Calculations on Co(VO)2(PO4)2 (P21/c) with r2SCAN+U yield a unit cell volume of 341.7 Å³, a number of atoms in the cell of 30 and a volume per atom of 11.39 Å³. Calculations on CuGaSn2O6 (R3) with SevenNet-0 (machine-learned potential) yield a unit cell volume (hexagonal axes, 30 atoms) of 354.7 Å³. With DFT-PBEsol, we obtain for Ti4Ir2Si3Ge (Imma) a unit cell volume of 583.6 Å³, a number of atoms in the cell of 40 and a volume per atom of 14.59 Å³. Calculations on MgNb2N4 (I-42d) with DFT-r2SCAN yield a unit cell volume (Z = 4) of 345.0 Å³. With r2SCAN+rVV10, we obtain for LiSm2YTe5 (C2/m) a unit cell volume (108 atoms) of 3542 Å³. With rev-vdW-DF2, we obtain for Re2WS4Te2 (P3m1) a unit cell volume (9 atoms) of 191.1 Å³. With DFT-PBEsol, we obtain for TaVFe2 (P4/mmm) a unit cell volume (4 atoms) of 49.89 Å³. With PET-OMat-S (machine-learned potential), we obtain for Fe5Ga4Si (P4/mmm) a unit cell volume of 117.9 Å³ and a number of formula units Z of 1. Calculations on Y4As3Te (P63/mmc) with r2SCAN+rVV10 yield a unit cell volume of 409.0 Å³ and a number of formula units Z of 2. With DFT-r2SCAN, we obtain for PdNi2P (Cmcm) a unit cell volume (Z = 4) of 189.2 Å³. With r2SCAN+rVV10, we obtain for TiSn2O6 (Pbcn) a unit cell volume (36 atoms) of 403.6 Å³ and a volume per atom of 11.21 Å³. With PET-OMAD-S (machine-learned potential), we obtain for YCu4 (I4/mmm) a unit cell volume (10 atoms) of 149.0 Å³. With DFT-PBEsol, we obtain for Ba7La6Mg16Au18Te13 (P4/mmm) a unit cell volume of 1551 Å³ and a number of atoms in the cell of 60. With HISS, we obtain for TiAu2 (I4/mmm) a unit cell volume (Z = 2) of 103.3 Å³ and a volume per atom of 17.22 Å³. With DFT-r2SCAN, we obtain for CaMg2La (Fm-3m) a unit cell volume (16 atoms) of 502.8 Å³. With DFT-r2SCAN, we obtain for chalcopyrite-type CuPN2 a unit cell volume of 153.1 Å³ and a number of atoms in the cell of 16. Calculations on SnZrS2Se2 (P2/m) with PBE+D3(BJ) yield a unit cell volume of 142.0 Å³, a number of atoms in the cell of 6 and a volume per atom of 23.67 Å³. With AM05, we obtain for WC-type TaN a unit cell volume (Z = 1) of 21.19 Å³. With PET-OMat-S (machine-learned potential), we obtain for TiAuCuZn (F-43m) a unit cell volume (16 atoms) of 241.3 Å³ and a volume per atom of 15.08 Å³. Calculations on AgMnIn2Te4 (Fmm2) with r2SCAN+rVV10 yield a unit cell volume (Z = 4) of 1073 Å³. With DFT-PBE, we obtain for TiNbCu2 (Pmm2) a unit cell volume of 59.79 Å³ and a number of formula units Z of 1. With r2SCAN+U+rVV10, we obtain for MnH2F6 (C2/c) a unit cell volume (Z = 4) of 382.7 Å³ and a volume per atom of 10.63 Å³. With DFT-PBEsol, we obtain for RbKTl2BrCl3 (Pm) a unit cell volume of 266.8 Å³ and a number of atoms in the cell of 8. Calculations on Ga2TeSe (P-6m2) with PET-OMat-S+D3(BJ) (machine-learned potential) yield a unit cell volume of 217.6 Å³ and a number of formula units Z of 2. Calculations on ZrGe7 (Cmcm) with DFT-r2SCAN yield a unit cell volume of 679.0 Å³, a number of atoms in the cell of 32 and a volume per atom of 21.22 Å³. Calculations on IrAl2 (P4/mmm) with DFT-PBE yield a unit cell volume (3 atoms) of 51.85 Å³ and a volume per atom of 17.28 Å³. With DFT-r2SCAN, we obtain for LiRaF3 (P63/mmc) a unit cell volume (30 atoms) of 406.2 Å³ and a volume per atom of 13.54 Å³. Calculations on Co4Hf3V (Im-3m) with DFT-HSE06 yield a unit cell volume of 247.6 Å³ and a number of atoms in the cell of 16. With DFT-r2SCAN, we obtain for Mg2Zn2Se3S (Pc) a unit cell volume of 378.0 Å³ and a number of formula units Z of 2. Calculations on SrV2O6 (C2/m) with r2SCAN+D3(BJ) yield a unit cell volume of 231.3 Å³, a number of atoms in the cell of 18 and a volume per atom of 12.85 Å³. With DFT-r2SCAN, we obtain for AgSnSb (P3m1) a unit cell volume (Z = 1) of 76.77 Å³. Calculations on LiAlHf2O6 (Pmm2) with MACE-MPA-0 (machine-learned potential) yield a unit cell volume (Z = 1) of 129.0 Å³ and a volume per atom of 12.90 Å³.